Mo5 Ta7 (Cmmm) / DFT-r2SCAN / spectral extent of optical hyperbolicity: 0.00 eV / ⟨ε_2^inter⟩ (800–2500 nm): 32
Pnma Sr3SiO(010) with a Fm-3m KF(100) overlayer / r²SCAN+rVV10 with HSE06 band edges / valence band offset of KF with respect to Sr3SiO: -6.81 eV / conduction band offset of KF with respect to Sr3SiO: 0.902 eV
Br3 Cl1 Pu1 (Imma) / r²SCAN+rVV10 / ΔE_hull: 46 meV atom⁻¹ / E_coh: 3.57 eV per atom / density ρ: 5.21 g/cm³ / SOC-corrected formation energy: -1.695 eV per atom
In2 O6 U1 (P321), (01-11) facet / DFT-r2SCAN (remark: may be polar) / surface energy σ: 0.99 J m-2
Hf1 Li1 N1 O1 (P-6m2) / DFT (LDA) / lowest optical-branch frequency at the BZ center (negative for an imaginary mode): 253.7 1/cm
Cd3 Cu2 O6 Zn1 (C2) / MACE-MPA-0 (machine-learned potential) / formation energy per atom: -0.92 eV per atom
LiHgBr3 (C2/m), +1% biaxial strain in the (001) plane / HSE06+D3(BJ) / lowest optical-branch frequency at the BZ center (negative for an imaginary mode): 16.50 1/cm
Ge2 Si1 (Imma) / DFT-PBEsol (remark: doubtful: it relaxed to a cell whose proportions differ from the given one's by over 8%) / cell volume per atom: 21.8 Å3/atom
Cr1 Ru3 V2 (Cmmm) / r²SCAN + SOC / spin contribution to the magnetization: 0.54 T
PbFCl-type praseodymium oxide chloride / DFT-r2SCAN / relative change in cell parameter a (%) for a relative volume change of 1%: 0.26 / linear strain along c (%) per 1% increase in volume: 0.48
Bi1 Cl6 Cs1 Cu2 (R-3) / DFT-r2SCAN / lowest optical-branch frequency at the BZ center (negative for an imaginary mode): 23.17 1/cm / mean electronic dielectric constant ε_∞: 3.291 / mean long-wavelength refractive index: 1.814 / n_e − n_o: -0.308
Cs2 Np1 O6 Tl3 (C2/m) / r²SCAN shifted to the HSE06 gap / refractive index n at 9° from [100] (λ = 589 nm): 2.14 / n_b(589 nm): 2.16 / 589 nm index of refraction with vibration direction nearly normal to (001): 2.24